Ni₂MgLa₂ [P4/mbm, No. 127] / DFT-r2SCAN / percent expansion of the a axis for 1% volume expansion: 0.36 / per cent change in c-axis length for a unit-cell volume change of 1 per cent: 0.27
Ga₂Ti₆N [P4/mmm, No. 123] / DFT-r2SCAN / percent expansion of the a axis for 1% volume expansion: 0.29 / per cent change in c-axis length for a unit-cell volume change of 1 per cent: 0.42
BiScO3 [C2/c] / DFT-r2SCAN / percent expansion of the a axis for 1% volume expansion: 0.31 / Δb/b (%) per 1% ΔV/V: 0.50 / per cent change in c-axis length for a unit-cell volume change of 1 per cent: 0.22
ThCr2Si2-type Co₂LaSi₂ / DFT-r2SCAN / percent expansion of the a axis for 1% volume expansion: 0.24 / per cent change in c-axis length for a unit-cell volume change of 1 per cent: 0.52
Ga₃InO₆ [P1̄, No. 2] / DFT-r2SCAN / percent expansion of the a axis for 1% volume expansion: 0.23 / Δb/b (%) per 1% ΔV/V: 0.47 / per cent change in c-axis length for a unit-cell volume change of 1 per cent: 0.26
SrMgPt [Pnma] / DFT-r2SCAN / percent expansion of the a axis for 1% volume expansion: 0.31 / Δb/b (%) per 1% ΔV/V: 0.23 / per cent change in c-axis length for a unit-cell volume change of 1 per cent: 0.45